First-principles data

| formula | symmetry | theory | result |
|---|---|---|---|
| CeSn | Pm-3m | HSE06 | cell volume 60.14 Å³; number of atoms in the cell 2 |
| LiVPtZn | F-43m | HSE12+SOC | cell volume 211.5 Å³; number of formula units Z 4 |
| Ca4CdPb2 | R-3m | PBEsol | cell volume (hexagonal axes, Z = 3) 654.3 Å³ |
| Sc2SbSe | R3m | PET-MAD-S 1.6 (machine-learned potential) | cell volume (hexagonal axes, 12 atoms) 281.5 Å³ |
| SrCuPb | I41md | MS0 | cell volume 331.5 Å³; number of formula units Z 4 |
| schreibersite (Fe3P) | - | r2SCAN | cell volume 362.6 Å³; number of formula units Z 8; volume per atom 11.33 Å³ |
| TiIrAuCu | Pmmm | PET-OMAD-S (machine-learned potential) | cell volume 56.87 Å³; number of formula units Z 1 |
| ZrPtS4 | Imma | r2SCAN | cell volume (Z = 4) 517.7 Å³; volume per atom 21.57 Å³ |